{"compound": "CaB4O7", "space_group": "Pmn21", "system": "N on O's site, site 4b at 0.23 0.86 0.66", "method": "HSE", "remark": "further charges may be stable", "trap level Et − Ev (-/0) [eV]": 2.41, "trap depth Ec − Et (-/0) [eV]": 6.18}
{"compound": "terbium(III) phosphate (TbPO4)", "space_group": "I41/amd", "system": "Zr_{Tb}, in the growth that favours it most", "method": "r2SCAN with HSE06 band edges", "formation energy (EF = Eg/2) [eV]": 0.37}
{"compound": "As2Pd6Se", "space_group": "C2/m", "method": "r²SCAN", "electronic DOS at the Fermi energy [per eV per atom]": 0.44}
{"compound": "Cd3MgTe4", "space_group": "Amm2", "method": "r2SCAN+rVV10", "magnetic moment per atom [μB/atom]": 0.00}
{"compound": "RhO2/Ge(111)", "method": "r²SCAN", "energy per unit interface area [J/m2]": -2.23}
{"compound": "glassy aluminum-oxygen (40 at.% Al and 60 at.% O)", "system": "Li_{Al}", "method": "HSE", "remark": "this method failed its lab check; a learned potential made the glass", "standard deviation of the (0/-1) trap level above EV among sites [eV]": 0.54, "standard deviation of the (-1/-2) trap level above EV among sites [eV]": 0.45, "standard deviation of the (0/-2) trap level above EV among sites [eV]": 0.49}
{"compound": "As2Cs2Pt", "space_group": "Cmcm", "method": "r²SCAN", "density ρ [g/cc]": 5.89, "E_hull (compound itself excluded from the hull) [meV/atom]": -24, "atomisation energy per atom [eV per atom]": 3.21}
{"compound": "nickel manganite (NiMn2O4)", "space_group": "Fdd2", "method": "r2SCAN+U", "conduction-band effective mass along c [m₀]": 0.93, "electron effective mass along a [m₀]": 1.2, "effective electron mass in the b direction [m₀]": 5.1}
{"compound": "Mg7RuY3", "space_group": "P63/mmc", "system": "one magnesium and one yttrium atom with their lattice sites swapped, charge: 0", "method": "r²SCAN", "formation energy of a close antisite pair [eV]": 0.78}
{"compound": "In3Mg4Pd2", "space_group": "C2/m", "method": "r²SCAN", "shear modulus μ [GPa]": 31.5, "Young's modulus (Y) [GPa]": 81.5, "transverse contraction ratio": 0.29, "density ρ [g/cc]": 6.01, "K [GPa]": 62.8, "elastic anisotropy index Aᵁ": 1.1}
{"compound": "Fe2IrZn", "space_group": "P4/mmm", "method": "SevenNet-0 (machine-learned potential)", "elastic stiffness coefficient c11 [GPa]": 93.54, "elastic stiffness coefficient c12 [GPa]": 148.8, "elastic stiffness coefficient c13 [GPa]": 126.1, "elastic stiffness coefficient c33 [GPa]": 291.4, "elastic stiffness coefficient c44 [GPa]": 35.47}
{"compound": "BaZn(CO3)F2", "space_group": "P63/m", "method": "HSE", "calculated bandgap energy [eV]": 7.02}
{"compound": "Cs4Sb2O5", "space_group": "Cm", "system": "holes", "method": "HSE06+SOC", "peak thermoelectric power factor per relaxation time at room temperature [×10¹⁰ W/(m K² s)]": 8.5, "peak thermoelectric power factor per relaxation time at 600 K [×10¹⁰ W/(m K² s)]": 10, "peak thermoelectric power factor per relaxation time at 900 K [×10¹⁰ W/(m K² s)]": 9.1}
{"compound": "Ca5MgSe6", "space_group": "C2/m", "method": "r2SCAN+rVV10", "mean phonon frequency ⟨ω⟩ for Ca atoms [1/cm]": 182, "mean phonon frequency ⟨ω⟩ for Mg atoms [1/cm]": 167, "mean phonon frequency ⟨ω⟩ for Se atoms [1/cm]": 131}
{"compound": "Br8Li3Os", "space_group": "C222", "method": "r2SCAN+rVV10", "calculated bandgap energy [eV]": 0.28}
{"compound": "As2P", "space_group": "C2/m", "method": "HSE06+SOC", "thermoelectric power of the undoped crystal at 900 K [μV K⁻¹]": -242}